Simulation summary

Q: What does r2SCAN+rVV10 with HSE06 band edges give for a zirconium disulfide/molybdenum ditelluride heterobilayer (remark: unreliable, as it has next to no gap; this method failed a lab check: barrier for holes)?
A: The valence band step from ZrS2 to MoTe2 is 1.730 eV.

Q: What does r2SCAN+rVV10 with HSE06 band edges give for an yttrium oxybromide/BiClTe heterobilayer (remark: this method failed a lab check: barrier for holes)?
A: The valence band step from YOBr to BiClTe is 2.09 eV.

Task: estimate the r2SCAN+rVV10 with HSE06 band edges result for a PtTeS/germanium selenide heterobilayer (remark: unreliable, as it has next to no gap; this method failed a lab check: barrier for holes).
Answer: valence band step from PtTeS to GeSe 0.908 eV

Q: What does r2SCAN+rVV10 with HSE06 band edges give for a PtTeS/zirconium disulfide heterobilayer (remark: this method failed a lab check: barrier for holes)?
A: The valence band step from PtTeS to ZrS2 is -0.494 eV.

Q: What does r2SCAN+rVV10 with HSE06 band edges give for a PtTeSe/antimony telluride heterobilayer (remark: this method failed a lab check: barrier for holes)?
A: The valence band step from PtTeSe to Sb2Te3 is 0.319 eV.

Q: What does r2SCAN+rVV10 with HSE06 band edges give for a ZrSeS/PtSeS heterobilayer (remark: this method failed a lab check: barrier for holes)?
A: The valence band step from ZrSeS to PtSeS is -0.467 eV.

Task: estimate the r2SCAN+rVV10 with HSE06 band edges result for a WTeS/HfSSe heterobilayer (remark: this method failed a lab check: barrier for holes).
Answer: valence band step from WTeS to HfSSe -0.161 eV

Q: What does r2SCAN+rVV10 with HSE06 band edges give for a hafnium disulfide/zirconium nitride chloride heterobilayer (remark: this method failed a lab check: barrier for holes)?
A: The valence band step from HfS2 to ZrNCl is -0.507 eV.

Q: What does r2SCAN+rVV10 with HSE06 band edges give for Sb2Te2Se on BiI3 (remark: this method failed a lab check: barrier for holes)?
A: The valence band step from Sb2Te2Se to BiI3 is -1.596 eV.

Task: estimate the r2SCAN+rVV10 with HSE06 band edges result for a WSSe/PtSSe heterobilayer (remark: this method failed a lab check: barrier for holes).
Answer: valence band step from WSSe to PtSSe -0.744 eV

Task: estimate the r2SCAN+rVV10 with HSE06 band edges result for a hafnium diselenide/lead iodide heterobilayer (remark: this method failed a lab check: barrier for holes).
Answer: valence band step from HfSe2 to PbI2 -0.908 eV

Q: What does r2SCAN+rVV10 with HSE06 band edges give for a PtTeSe/tin diselenide heterobilayer (remark: this method failed a lab check: barrier for holes)?
A: The valence band step from PtTeSe to SnSe2 is -0.880 eV.

Q: What does r2SCAN+rVV10 with HSE06 band edges give for TiNBr on BiOI (remark: this method failed a lab check: barrier for holes)?
A: The valence band step from TiNBr to BiOI is 0.166 eV.

Task: estimate the r2SCAN+rVV10 with HSE06 band edges result for a platinum ditelluride/molybdenum disulfide heterobilayer (remark: this method failed a lab check: barrier for holes).
Answer: valence band step from PtTe2 to MoS2 -1.60 eV

Q: What does r2SCAN+rVV10 with HSE06 band edges give for a Mo0.75W0.25Te2/MoSeTe heterobilayer (remark: this method failed a lab check: barrier for holes)?
A: The valence band step from Mo0.75W0.25Te2 to MoSeTe is -0.023 eV.

Task: estimate the r2SCAN+rVV10 with HSE06 band edges result for a MoSeTe/tin disulfide heterobilayer (remark: unreliable, as it has next to no gap; this method failed a lab check: barrier for holes).
Answer: valence band step from MoSeTe to SnS2 -2.256 eV